Task: estimate the r2SCAN result for YZnPO [R-3m].
Answer: electron effective mass m* 0.87 m_0